Computed values

DFT-r2SCAN run on Ba2RhGa2 (C2/m) finished: formation energy relative to the convex hull = 84 meV per atom, cohesion energy = 3.54 eV per atom, electronic density of states at the Fermi level N(EF) = 0.62 per eV per atom, bare linear specific-heat coefficient γb = 7.30 mJ/(mol K²), D_calc = 5.96 g/cm³
DFT-r2SCAN run on SrAu4Cd2 (I4/mmm) finished: formation energy relative to the convex hull = 0.0 meV per atom, cohesion energy = 3.03 eV per atom, electronic density of states at the Fermi level N(EF) = 0.23 per eV per atom, bare linear specific-heat coefficient γb = 3.78 mJ/(mol K²), D_calc = 12.39 g/cm³, E_form (SOC) = -0.504 eV per atom
DFT-r2SCAN run on ScTiNi4Al2 (P4/mmm) finished: formation energy relative to the convex hull = 0.0 meV per atom, cohesion energy = 4.95 eV per atom, electronic density of states at the Fermi level N(EF) = 0.62 per eV per atom, bare linear specific-heat coefficient γb = 11.68 mJ/(mol K²), D_calc = 6.08 g/cm³
DFT-r2SCAN run on LaCo2Al5 (Immm) finished: formation energy relative to the convex hull = 40 meV per atom, cohesion energy = 4.39 eV per atom, electronic density of states at the Fermi level N(EF) = 0.53 per eV per atom, bare linear specific-heat coefficient γb = 9.92 mJ/(mol K²), D_calc = 4.81 g/cm³
DFT-r2SCAN run on YCu6Si2 (P4/mmm) finished: formation energy relative to the convex hull = 40 meV per atom, cohesion energy = 4.40 eV per atom, electronic density of states at the Fermi level N(EF) = 0.33 per eV per atom, bare linear specific-heat coefficient γb = 6.93 mJ/(mol K²), D_calc = 7.04 g/cm³
r2SCAN+rVV10 run on SnIrTe4 (C2/m) finished: formation energy relative to the convex hull = 32 meV per atom, cohesion energy = 3.77 eV per atom, electronic density of states at the Fermi level N(EF) = 0.42 per eV per atom, bare linear specific-heat coefficient γb = 5.88 mJ/(mol K²), D_calc = 8.18 g/cm³, E_form (SOC) = -0.248 eV per atom
r2SCAN+rVV10 run on FrEuZnTe3 (Cmcm) finished: formation energy relative to the convex hull = 30 meV per atom, electronic density of states at the Fermi level N(EF) = 0.52 per eV per atom, bare linear specific-heat coefficient γb = 7.32 mJ/(mol K²), D_calc = 6.04 g/cm³, E_form (SOC) = -1.177 eV per atom
DFT-r2SCAN run on SrPdCuSi2 (I-4m2) finished: formation energy relative to the convex hull = 16 meV per atom, cohesion energy = 4.39 eV per atom, electronic density of states at the Fermi level N(EF) = 0.42 per eV per atom, bare linear specific-heat coefficient γb = 4.90 mJ/(mol K²), D_calc = 5.82 g/cm³
DFT-r2SCAN run on Sr2Rh4GaSb3 (P-4m2) finished: formation energy relative to the convex hull = 17 meV per atom, cohesion energy = 4.37 eV per atom, electronic density of states at the Fermi level N(EF) = 0.67 per eV per atom, bare linear specific-heat coefficient γb = 15.9 mJ/(mol K²), D_calc = 8.00 g/cm³, E_form (SOC) = -0.779 eV per atom
DFT-r2SCAN run on KBrF5 (C2/c) finished: formation energy relative to the convex hull = 96 meV per atom, cohesion energy = 2.49 eV per atom, electronic density of states at the Fermi level N(EF) = 0.006 per eV per atom, bare linear specific-heat coefficient γb = 0.098 mJ/(mol K²), D_calc = 3.21 g/cm³
DFT-r2SCAN run on ZnGaAl (C2/m) finished: formation energy relative to the convex hull = 60 meV per atom, cohesion energy = 2.57 eV per atom, electronic density of states at the Fermi level N(EF) = 0.33 per eV per atom, bare linear specific-heat coefficient γb = 2.31 mJ/(mol K²), D_calc = 5.51 g/cm³
r2SCAN+rVV10 run on Bi2Te (I41/amd) finished: formation energy relative to the convex hull = 101 meV per atom, cohesion energy = 2.59 eV per atom, electronic density of states at the Fermi level N(EF) = 0.29 per eV per atom, bare linear specific-heat coefficient γb = 2.07 mJ/(mol K²), D_calc = 8.69 g/cm³, E_form (SOC) = -0.017 eV per atom